Computed values

1. tetragonal iridium dioxide (IrO₂) (space group P4₂/mnm): PET-OMAD-S (machine-learned potential) unit cell volume 63.16 Å³, number of formula units Z 2
2. cubic GdCu₄In (space group F-43m): r2SCAN conventional cell volume (24 atoms) 374.2 Å³
3. cubic CuInSn (space group F-43m): r2SCAN-L unit cell volume (Z = 4) 260.9 Å³, volume per atom 21.74 Å³
4. monoclinic PdAu₆In₂ (space group C2/m): SevenNet-l3i5 (machine-learned potential) cell volume 334.6 Å³, number of formula units Z 2, volume per atom 18.59 Å³
5. monoclinic LiNbSe₃ (space group C2/c): PET-MAD-S 1.6 (machine-learned potential) conventional cell volume 438.3 Å³, number of atoms in the cell 20
6. tetragonal ScFe₄As₂ (space group P4₂/mnm): PET-OMat-S (machine-learned potential) conventional cell volume (14 atoms) 186.4 Å³
7. La4Ge3 (space group I-43d): r2SCAN volume of the conventional unit cell (28 atoms) 828.5 Å³
8. orthorhombic Zr₂NiSi (space group Amm2): PET-MAD-S 1.6 (machine-learned potential) unit-cell volume (8 atoms) 140.5 Å³